Simulation summary

YGe2 (space group #191)
functional: DFT-r2SCAN
cell volume: 64.74 Å³
number of formula units Z: 1